Q: What does HSE06 give for Mn2Ta2CSi2 (I4/mmm, no. 139)?
A: The density of states N(E) averaged over approximately E_F ± 0.2 eV is 0.338 states/eV per atom, the DOS spin polarization near E_F is -65.19 % and the highest spin moment of any atom is 3.087 μB.

Q: What does vdW-DF-cx give for TiVGe (P4/nmm)?
A: The density of states N(E) averaged over approximately E_F ± 0.2 eV is 0.589 states/eV per atom.

Task: estimate the HSE06 result for Nb5Ni2 (I4/mmm, no. 139) (16 GPa).
Answer: density of states N(E) averaged over approximately E_F ± 0.2 eV 0.724 states/eV per atom

Task: estimate the SOGGA11 result for Mo4VN4 (I4/m, no. 87).
Answer: density of states N(E) averaged over approximately E_F ± 0.2 eV 0.481 states/eV per atom

Task: estimate the r2SCAN result for CoCu5 (P4/mmm, no. 123) (under uniaxial strain of +2.25% in the [001] direction, other dimensions fixed).
Answer: density of states N(E) averaged over approximately E_F ± 0.2 eV 0.391 states/eV per atom, DOS spin polarization near E_F -31.96 %, highest spin moment of any atom 1.973 μB, strain energy E_s 3.766 meV atom⁻¹ and σ_uniaxial (tensile > 0) 4.644 GPa

Task: estimate the PBEsol result for TiHfTaGe6 (P2, no. 3).
Answer: density of states N(E) averaged over approximately E_F ± 0.2 eV 0.302 states/eV per atom

Q: What does rSCAN give for MoSiB4 (P6/mmm, no. 191)?
A: The density of states N(E) averaged over approximately E_F ± 0.2 eV is 0.476 states/eV per atom.

Q: What does HSE06 give for Ti2Pt2Au2InAl (P-4m2, no. 115)?
A: The density of states N(E) averaged over approximately E_F ± 0.2 eV is 0.442 states/eV per atom.